DFT results

crystal, space group, system, functional, remark, result
diamond-cubic germanium, Fd3̄m, In-Bi pair (In(Ge)–Bi(Ge)), HSE, -, "complex binding energy (Bi(Ge) (q = +1) + In(Ge) (q = -1) → (Bi(Ge)-In(Ge)) (q = 0), positive if bound) 0.41 eV"
sodalite-type strontium sulfoaluminate, I4̄3m, n-type conduction, HSE06 + SOC, -, thermoelectric power (TEP) at room temperature with doping of 1e+18 per cubic centimetre -405 uV/K; thermoelectric power (TEP) at room temperature with doping of 1e+19 per cubic centimetre -214 uV/K; thermoelectric power (TEP) at room temperature with doping of 1e+20 per cubic centimetre -69 uV/K
LuCo, R-3m, -, HSE, -, largest local spin magnetic moment μ_spin 1.967 μB
La5AuSn2, Pbam, -, r²SCAN, -, unscreened Drude plasma energy 1.57 eV; lowest unscreened intraband plasma energy over electric-field directions 1.31 eV; position of the lowest plasmon resonance 12.12 eV; Q_LSP (−ε′/ε″) at 633 nm 0.07; αs (opaque sample) 46 %; visible transmittance T_vis at a film thickness of 10 nm 32 %
Ni2RuIrAl4, R-3m, -, r²SCAN, -, n(Ni 3d) per atom summed over filled states 8.9; centroid of the occupied Ni 3d PDOS (EF = 0) -2.59 eV; n(Ru 4d) per atom summed over filled states 7.8; centroid of the occupied Ru 4d PDOS (EF = 0) -2.87 eV; n(Ir 5d) per atom summed over filled states 8.3; centroid of the occupied Ir 5d PDOS (EF = 0) -3.87 eV
V₂CrCo₃Ga₂, Pn3̄m, -, r²SCAN, -, compression modulus 193 GPa
LaIr₂Zn₂, I4/mmm, -, mBEEF, -, DOS within ~0.2 eV of EF 0.427 states/eV per atom
ordered Hf₀.₅Ti₀.₅Rh₃In₂, Amm2, (001)-plane biaxial strain: +2%, vdW-DF-C09, -, DOS within ~0.4 eV of EF 0.472 states/eV per atom
LaGa₃SnS₇, P2₁/c, -, r2SCAN shifted to the HSE06 gap, -, energy at which direct absorption first reaches 1 per micrometre 3.14 eV; calculated onset energy in excess of the band gap Eg 0.10 eV; energy at which direct absorption first reaches 10 per micrometre 3.46 eV; α_dir(589 nm) 0.00 per μm; ideal solar cell efficiency for a 0.5 μm thick absorber with direct absorption only 3.2 %
Sc₆Ir₅Ge, Immm, recoil-free γ-ray resonance absorption by iridium-193, r²SCAN, -, mean isomer shift δ with respect to metallic iridium 1.18 mm/s
C₁₂H₈Cl₂N₂Pb, C2/c, -, r2SCAN+rVV10, -, "effective mass of holes at 28° to the ab-plane normal 2.0 m₀; b-axis hole mass mh,b 4.9 m₀; hole mass 4° off [101̄] 18 m₀"
TlPF₆ (thallium hexafluorophosphate), R3̄m, (0001)-plane biaxial strain: +0.8%, GGA-PBEsol, -, E_strained − E_unstrained 0.176 meV/atom; average in-plane stress (tensile positive) 0.228 GPa
Y2PdAl6Si4, R-3m, -, r²SCAN, -, formation enthalpy -0.50 eV/atom
Na₄FeO₃, Cc, -, r2SCAN+U and HSE06, signs depend on the cell's orientation, piezoelectric matrix element d11 (strain-charge form) -9.4 pC/N; piezoelectric matrix element d12 (strain-charge form) 7.3 pC/N; piezoelectric matrix element d13 (strain-charge form) -2.0 pC/N; piezoelectric matrix element d15 (strain-charge form) -2.3 pC/N; piezoelectric matrix element d24 (strain-charge form) -2.4 pC/N; piezoelectric matrix element d26 (strain-charge form) 0.0 pC/N
Y₂Sc₅Zr, Pbam, -, r²SCAN, -, average Bader charge of Y 0.68 e; average Bader charge of Sc 0.25 e; average Bader charge of Zr -2.60 e
La₂MnO₂Se₂, P4̄m2, -, r²SCAN, -, energy above the convex hull 0.0 meV/atom; atomisation energy per atom 5.84 eV/atom; crystallographic density Dx 5.81 g/cm³
Au(SeO₃)Cl, P1̄, "Co-on-Au substitution (Co(Au)), Wyckoff 2i, at 0.0 0.58 0.19 in direct coordinates", r2SCAN+rVV10 with HSE06 band edges, -, full width at half maximum of the emission band at room temperature for electron capture at charge +1 0.35 eV
Ba₂InPbP, -, "(010) slab, around 10 Å in thickness, indices relative to the ordered structure's axes, outermost In exchanged for Ga", optPBE-vdW, -, WF 3.33 eV
"non-crystalline silicon-nitrogen-hydrogen (42.1 at.% Si, 50.2 at.% N and 7.7 at.% H, density 2.9 g/cm³)", -, -, r2SCAN+rVV10, a learned potential made the glass, Cahill minimum lattice thermal conductivity at room temperature 1.6 W/mK; high-T Cahill-Watson-Pohl minimum thermal conductivity 2.4 W/mK; speed of sound (longitudinal) 9.90 km/s; S-wave velocity 5.76 km/s
Y₂AuZn₅, Cmcm, -, r²SCAN, -, resistivity–mean free path product along the worst axis 35.3 ×10⁻¹⁶ Ω m²
Sr₄ScTi₃O₁₂, Im3̄m, -, r²SCAN, -, Vzz at the Sr nucleus 0.35 ×10²¹ V/m²; (Vxx − Vyy)/Vzz at the Sr site 0.00; abs(CQ) for Sr 2.57 MHz; highest NQR transition frequency for Sr 0.429 MHz; Vzz at the Sc nucleus 0.00 ×10²¹ V/m²; Vzz at the Ti nucleus -5.34 ×10²¹ V/m²
MnV₂O₆ (manganese metavanadate), C2/m, -, r2SCAN+U shifted to the HSE06 gap, -, calculated onset energy in excess of the band gap Eg 0.04 eV; α_dir(589 nm) 0.00 per μm; ideal solar cell efficiency for a 0.5 μm thick absorber with direct absorption only 10.5 %
RuCoPbO₆, P312, -, r²SCAN, -, magnetic moment per atom 0.13 μ_B/atom
SmDyNBrCl₂, C2/m, -, r2SCAN+rVV10, -, density-of-states mass of conduction electrons 1.6 m₀; effective density of states for electrons at room temperature 5.3e+19 cm⁻³; energy separation to the next conduction band 1.42 eV; hole effective mass mp* 2.2 m₀; hole density-of-states effective mass 7.4 m₀; effective valence band density of states (300 K) 5.1e+20 cm⁻³